First-principles data

Crystal; Symmetry; Case; Method; Remark; Result
Ir2 Y3 Zn1; P4/mmm; -; r2SCAN; -; "mean Bader basin volume (Y) 14.8 Å³; mean Bader basin volume (Ir) 27.7 Å³; mean Bader basin volume (Zn) 25.0 Å³"
ordered Hf₀.₅Ti₁.₅Sb; I4mm; -; r2SCAN; -; "interband ε2 (0.5 eV) 39; interband ε2 (0.75 eV) 40; interband ε2 (1 eV) 37; interband ε2 (1.25 eV) 30; interband ε2 (1.5 eV) 25; interband ε2 (2 eV) 14"
monoclinic HfO2; P21/c; N on O's site next to Nb on Hf's site; r2SCAN; "N_O–Nb_Hf(+6) may not be converged; N_O(+5) may not be converged"; binding energy (positive if they attract) (N_O(+5) + Nb_Hf(+1) → N_O–Nb_Hf(+6)) -0.96 eV
C4 Hf5 S2; P3̄m1; -; r2SCAN; -; volume 15.0 Å³/atom
Br2 Sr2 Te1; R3̄m; -; LDA; -; static dielectric constant 7.4
Li8 O8 Pb1 Sn1; Amm2; -; DD-RSH-CAM; -; computed smallest direct gap 5.237 eV
Cr3 Cu2 Hf1 S8; Pmna; at 600 kelvin; r2SCAN; -; "cubic forces at classical thermal displacements percent of harmonic 26; four phonon percent of heat carrying phonons scattering 12; tunnelling percent of conductivity 7"
Hf2Ta2CN3; Pmmm; -; PBEsol; -; elastic Debye temperature 520.7 K